DFT results

At the SevenNet-l3i5 (machine-learned potential) level, YbGa2Al2 [I4/mmm] shows an arithmetic mean of the Voigt and Reuss shear moduli of 7.63 GPa, a Hill Young's modulus EH of 21.88 GPa, an elastic stiffness constant C11 of 76.89 GPa, an elastic stiffness constant C12 of 36.96 GPa, an elastic stiffness constant C13 of 45.71 GPa and an elastic stiffness constant C33 of 88.80 GPa.